Computed values

| Formula | Symmetry | Case | Method | Remark | Result |
|---|---|---|---|---|---|
| SiO2/HfO2 (amorphous, oxide dipole layer with Ac/Cs = 75/25) | - | - | DFT (r2SCAN) | a learned potential made the glass | shift in threshold voltage -0.971 V; thickness gain 3.51 Å; (E − E_crystalline oxide) per cation -0.854 eV |
| YRuGa | P-6m2, no. 187 | neutral Ru-site vacancy, 36-atom supercell | rev-vdW-DF2 | - | density of states within about 0.4 eV of the Fermi energy 0.759 states/eV per atom |